## PbTi3O7(001) covered by Cu(111)
r2SCAN+rVV10 results
shortest distance across: 1.99 Å
interface dipole: 0.130 eV

## Fm-3m TiN(100) on Fm-3m Rb2O(100)
r2SCAN+rVV10 results
shortest distance across: 3.39 Å
interface dipole: 1.35 eV